{"formula": "NbCo5", "sg": "F-43m", "xc": "DFT-r2SCAN", "Nb-4d N(EF) per eV per Nb atom": 0.60, "Co-3d N(EF) per eV per Co atom": 0.91}
{"formula": "Zr3Ti3Au2", "sg": "Pmm2", "xc": "DFT-r2SCAN", "Zr-4d N(EF) per eV per Zr atom": 0.85, "Ti-3d N(EF) per eV per Ti atom": 1.16, "Au-5d N(EF) per eV per Au atom": 0.11}